Calculated properties

ZrScV10 (C2/m) was studied in MACE-MPA-0 (machine-learned potential), where its cell volume V (Z = 2) equals 359.9 Å³.
Within DFT-PBE, orthorhombic CdZnSe2 (Pmc21, #26) is found to have a cell volume V of 212.6 Å³, a number of formula units Z of 2 and a volume per atom of 26.57 Å³.
BiAl3O6 (Pm) was studied in DFT-PBE, where its cell volume V equals 122.7 Å³ and its number of formula units Z equals 1.
delafossite silver indium oxide was studied in DFT-PBEsol, where its cell volume V (hexagonal axes, Z = 3) equals 175.9 Å³.
tetragonal BaZnAsF (P4/nmm, #129) was studied in DFT-PBEsol, where its cell volume V equals 167.0 Å³ and its number of atoms in the cell equals 8.
Within DFT-r2SCAN, rhombohedral Cs2HoNp3O12 (R-3m, #166) is found to have a cell volume V (hexagonal axes) of 1014 Å³ and a number of formula units Z of 3.
NaMg14Nb (P-6m2) was studied in SCAN, where its cell volume V equals 356.1 Å³ and its number of atoms in the cell equals 16.
orthorhombic TiMo2 (Cmmm, #65) was studied in BEEF-vdW, where its cell volume V equals 190.5 Å³, its number of atoms in the cell equals 12 and its volume per atom equals 15.88 Å³.
monoclinic ScAgBr4 (P2/m, #10) was studied in PBE+D3(BJ), where its cell volume V (Z = 1) equals 169.1 Å³.
Within HSEsol, monoclinic La2IBr2 (C2/m, #12) is found to have a cell volume V of 702.8 Å³, a number of formula units Z of 4 and a volume per atom of 35.14 Å³.
tetragonal Y4Rh4PbSi3 (I4mm, #107) was studied in DFT-HSE06, where its cell volume V (24 atoms) equals 476.6 Å³.
FeAgAl2 (Pmmn) was studied in DFT-r2SCAN, where its cell volume V (24 atoms) equals 335.8 Å³.
Within DFT-PBEsol, tetragonal La3LuAg4O4 (I4mm, #107) is found to have a cell volume V of 470.7 Å³ and a number of atoms in the cell of 24.
NaCaP (F-43m) was studied in DFT-r2SCAN, where its cell volume V (Z = 4) equals 308.8 Å³.
cubic ScPdCoIn (F-43m, #216) was studied in PET-OMat-S (machine-learned potential), where its cell volume V equals 266.6 Å³, its number of formula units Z equals 4 and its volume per atom equals 16.66 Å³.
tetragonal Sc2HfTe2 (I4/mmm, #139) was studied in r²SCAN+rVV10, where its cell volume V (10 atoms) equals 261.1 Å³.
tetragonal cadmium indium telluride (I4/m, #87) was studied in DFT-r2SCAN, where its cell volume V (Z = 2) equals 511.1 Å³.
monoclinic In2AlGaS2Te2 (Pm, #6) was studied in DFT-PBEsol, where its cell volume V (8 atoms) equals 202.2 Å³ and its volume per atom equals 25.27 Å³.
cubic Ba2ScZrO6 (Fm-3m, #225) was studied in DFT-r2SCAN, where its cell volume V (Z = 4) equals 590.8 Å³.
Within DFT-PBEsol, SrCaTi2O6 (P4/mmm) is found to have a cell volume V of 115.7 Å³ and a number of formula units Z of 1.
cubic Hf3PtN (Pm-3m, #221) was studied in DFT-PBE, where its cell volume V equals 84.05 Å³ and its number of atoms in the cell equals 5.
Within DFT-PBEsol, trigonal TiCo2NiSi5 (P3m1, #156) is found to have a cell volume V of 118.1 Å³ and a number of formula units Z of 1.
TaNb2C3 (P4/nmm) was studied in DFT-r2SCAN, where its cell volume V equals 134.5 Å³, its number of formula units Z equals 2 and its volume per atom equals 11.21 Å³.
cubic CoPtSi (F-43m, #216) was studied in DFT-r2SCAN, where its cell volume V (12 atoms) equals 165.7 Å³.
Within DFT-HSE06, wurtzite beryllium selenide (P63mc, #186) is found to have a cell volume V of 68.36 Å³ and a number of formula units Z of 2.
tetragonal Sn2CuO3 (P4/nmm, #129) was studied in DFT (LDA), where its cell volume V (12 atoms) equals 189.1 Å³ and its volume per atom equals 15.76 Å³.
rhombohedral RbSmO2 (R-3m, #166) was studied in r²SCAN+rVV10, where its cell volume V (hexagonal axes) equals 215.9 Å³ and its number of formula units Z equals 3.
monoclinic iodine dioxide fluoride (Cc, #9) was studied in HSE06+D3(BJ) (remark: doubtful: it relaxed to a cell whose proportions differ from the given one's by over 8%), where its cell volume V (Z = 4) equals 249.8 Å³ and its volume per atom equals 15.61 Å³.
Within DFT-PBEsol, orthorhombic Zn2CdWO6 (Imm2, #44) is found to have a cell volume V of 298.8 Å³, a number of atoms in the cell of 20 and a volume per atom of 14.94 Å³.
Within DFT-r2SCAN, Mn6FeCo5 (Immm) is found to have a cell volume V (Z = 2) of 284.4 Å³.
tetragonal Cu5Au2Ga (I4/mmm, #139) was studied in DFT-r2SCAN, where its cell volume V equals 213.6 Å³ and its number of atoms in the cell equals 16.
Within DFT-PBEsol, Sc2Ir3Al (Cmmm) is found to have a cell volume V of 182.6 Å³, a number of formula units Z of 2 and a volume per atom of 15.22 Å³.